Computed values

According to r²SCAN, Co7AgCuSn3 (space group Imm2) (remark: another spin order may be lower) has a magnetic moment per formula unit of 11.10 μB. At the r2SCAN+U level, the tungsten molybdenum oxide WMoO3 (space group R-3) shows a magnetic moment per formula unit of 0.00 μB. At the r²SCAN level, the barium niobium oxide BaNb5O8 (space group P4/m) shows a magnetic moment per formula unit of 0.00 μB. At the r2SCAN+rVV10 level, the cesium gadolinium zinc sulfide CsGdZnS3 (space group Cmcm) shows a magnetic moment per formula unit of 0.00 μB. At the r2SCAN+U level, PuLa3O6Cl3 (space group P2_1) shows a magnetic moment per formula unit of 2.00 μB. According to r2SCAN+rVV10, Pb2OSe (space group P4/nmm) has a magnetic moment per formula unit of 0.00 μB. According to HSE06, intermetallic Fe3Co (space group P4/nmm) has a magnetic moment per formula unit of 10.40 μB. At the PBE level, the sodium lithium iron oxide Na3LiFe4O8 (space group P1) shows a magnetic moment per formula unit of 0.00 μB. According to r²SCAN, MgTa2O6 (space group P42/mnm) has a magnetic moment per formula unit of 0.00 μB. At the PBEsol+SOC level, Co3Zn (space group P4/mmm) shows a magnetic moment per formula unit of 4.46 μB. According to r2SCAN+rVV10, the indium tantalum fluoride InTaF6 (space group R-3) has a magnetic moment per formula unit of 0.00 μB. At the r2SCAN+rVV10 level, PuBr2F (space group P63/mmc) shows a magnetic moment per formula unit of 5.0 μB. At the r2SCAN+rVV10 level, RbPt3Bi2 (space group I4/mmm) shows a magnetic moment per formula unit of 0.00 μB. According to HSE06, intermetallic Fe3Zn (space group Fm-3m) has a magnetic moment per formula unit of 8.23 μB. According to r²SCAN, intermetallic Ti3Rh2Ir (space group P4/mmm) has a magnetic moment per formula unit of 0.00 μB. At the r2SCAN+U level, FeP3O9 (space group Cc) shows a magnetic moment per formula unit of 0.00 μB.